Simulation summary

compound & symmetry & system & method & remark & result & experiment \\
\hline
Pt$_{4}$GaAl & No. 63 & - & r2SCAN meta-GGA & - & Al 3p electron count per atom (filled states) 2.1; DOS-weighted average of E − E$_{F}$ over occupied Al 3p states -4.88 eV & - \\
Sr$_{2}$Ta$_{2}$O$_{7}$ & No. 12 & - & r2SCAN meta-GGA & - & elastic modulus c$_{44}$ 36.3 GPa; elastic modulus c$_{55}$ 38.6 GPa; elastic modulus c$_{66}$ 21.6 GPa; elastic modulus c$_{15}$ -20.2 GPa; elastic modulus c$_{25}$ 12.7 GPa; elastic modulus c$_{35}$ -3.9 GPa & - \\
Y$_{2}$Sc$_{2}$C$_{2}$N & No. 12 & - & r2SCAN meta-GGA & - & Y 4d electron count per atom (filled states) 1.8; DOS-weighted average of E − E$_{F}$ over occupied Y 4d states -2.77 eV; Sc 3d electron count per atom (filled states) 1.7; DOS-weighted average of E − E$_{F}$ over occupied Sc 3d states -2.45 eV; C 2p electron count per atom (filled states) 3.4; DOS-weighted average of E − E$_{F}$ over occupied C 2p states -2.07 eV & - \\
NaLi$_{2}$CuBr$_{4}$ & No. 121 & Mg replacing Li & r2SCAN+rVV10 with HSE06 band edges & - & no. of unpaired electrons for defect charge +1 0.00; no. of unpaired electrons for defect charge 0 1; no. of unpaired electrons for defect charge -1 0.00 & - \\
Dy$_{3}$NTe$_{3}$ & No. 14 & - & r2SCAN+rVV10 & - & m$_{e}$* at 4° from the ab-plane normal 0.71 m_e; electron effective mass at 4° from the a axis 1.5 m_e; electron m* (∥ b) 1.5 m_e & - \\
Cs$_{2}$Pa$_{3}$UO$_{12}$ & No. 166 & - & r2SCAN meta-GGA & - & volume 20.3 Å^3/atom & - \\
BiTiAsO$_{5}$ & No. 2 & - & r2SCAN+SOC & - & SOC-induced valence-band spin splitting 0.00 meV; valence-band spin-splitting coefficient α 0.00 eV Å; conduction-band spin splitting 0.00 meV; spin-splitting coefficient α$_{CB}$ 0.00 eV Å & - \\
Ti$_{4}$Ni$_{3}$Pt$_{3}$ & No. 12 & 2/2 SL & HSE06 hybrid DFT & - & computed band gap E$_{g}$ 0.00 eV & - \\
amorphous B46H38N16 at 1.966 g/cm³ & - & - & r2SCAN+rVV10 & a learned potential made the glass & electronic contribution to the dielectric constant 5.05; static relative permittivity 7.30 & - \\
Rb$_{2}$Sr$_{2}$IrO$_{6}$ & No. 12 & 193Ir Mössbauer effect & r2SCAN meta-GGA & - & iridium isomer shift referenced to metallic iridium 0.69 mm/s & - \\
LaMgFeSnO$_{6}$ & No. 7 & - & r2SCAN+U & - & effective electron mass at 21° to the a* axis 20 m_e & - \\
Fr$_{3}$CuAg$_{2}$Bi$_{2}$ & No. 2 & P-1-ordered, unlike-pair fraction 67% & HSE06 hybrid DFT & doubtful: it includes the strain energy of another functional's geometry & energy measured from that of the C2/m ordering with an unlike-pair fraction of 67% -1.260 meV per atom & - \\
alpha-NbPd$_{3}$ & - & - & PET-OMat-S (machine-learned potential) & - & lowest Γ-point phonon frequency excluding acoustic modes (imaginary reported as negative) 145.9 cm⁻¹ & - \\
2H-NbSe$_{2}$ & - & - & r2SCAN, for the best-conducting or the mean polarisation & above a zero of ε1 at 0.90 eV that is too damped to count & lowest plasmon energy for the most conductive or the average polarisation 20.77 eV & - \\
Sr (10-10) deposited on PbF$_{2}$ (111), fit 2 & - & - & r2SCAN+rVV10 & - & shortest nearest-neighbor distance across the interface 2.31 Å; potential step due to the interface dipole -0.396 eV & - \\
LuPo & P63/mmc & - & r2SCAN+rVV10 & - & average DOS within approximately ±0.2 eV of the Fermi level 0.649 states/eV per atom & - \\
YCoGa$_{2}$ & No. 65 & - & r2SCAN meta-GGA & - & Y-4d N(E$_{F}$) per eV per Y atom 0.53; Co-3d N(E$_{F}$) per eV per Co atom 0.67; Ga-4s N(E$_{F}$) per eV per Ga atom 0.009; Ga-4p N(E$_{F}$) per eV per Ga atom 0.31 & - \\
HfCoAs & No. 62 & hole-type charge carriers & r2SCAN+SOC & The undoped crystal's own electrons and holes change the coefficient by 10 μV/K or more up to 10²¹ per cm³ at 300 K, up to 10²¹ at 600 K and up to 10²¹ at 900 K, and the second set's often at heavier doping and lower temperature too. Those values, of which some even have their sign reversed, hang on the overlap, and on giving electrons and holes the same relaxation time. r2SCAN can close a real gap. HSE06 gives these bands no gap & Seebeck coefficient S at T = 600 K and doping concentration 1e+18 cm⁻³ -43 μV/K; Seebeck coefficient S at T = 600 K and doping concentration 1e+19 cm⁻³ -42 μV/K; Seebeck coefficient S at T = 600 K and doping concentration 1e+20 cm⁻³ -33 μV/K; Seebeck coefficient S at T = 600 K and doping concentration 1e+21 cm⁻³ 51 μV/K & - \\
Ir (001)/GeO$_{2}$ (101) (rutile type) interface & - & - & r2SCAN+rVV10 & this method failed a lab check: a work of adhesion's change between two substrates & ideal work of separation 2.00 J/m²; work of adhesion (capped at twice the metal surface energy) 2.00 J/m²; wetting angle θ 116 ° & - \\
C$_{5}$H$_{4}$CuO$_{4}$ & No. 92 & - & r2SCAN+rVV10 & - & avg. spin mag. moment per Cu (own + induced) 1 Bohr magnetons & - \\
C$_{6}$H$_{4}$BF$_{3}$O$_{2}$ & No. 14 & - & r2SCAN+rVV10 & - & hull distance 353 meV per atom; cohesion energy 5.25 eV atom⁻¹; calculated density 1.92 g/cc & - \\
SrGdAl3O7 & Cmm2 & - & r2SCAN shifted to the HSE06 gap & - & direct-transition absorption onset at α = 1 × 10⁴ cm⁻¹ 6.34 eV; computed E$_{onset}$ − E$_{g}$ 0.39 eV; direct-transition absorption onset at α = 10 × 10⁴ cm⁻¹ 6.98 eV; absorption coefficient at 589 nm from direct transitions 0.00 per μm; maximum theoretical PV efficiency for a 0.5-micrometer-thick absorber (direct absorption only) 0.0 % & - \\
CaWO$_{4}$ & No. 13 & +1.6% (100) biaxial strain, out-of-plane dimension fixed & HSE06+BSE & - & E$_{b}$ (lowest direct exciton) 1.378 eV; lowest bright exciton energy 3.661 eV; real part of the complex refractive index at 589 nm with excitonic effects 2.111 & unstrained CaWO4 (I41/a): refractive index 1.94 (at 420 nm) \\
ThCd$_{2}$ & No. 191 & - & r2SCAN meta-GGA & - & total DOS at the Fermi energy calculated with SOC 0.75 per eV per atom & - \\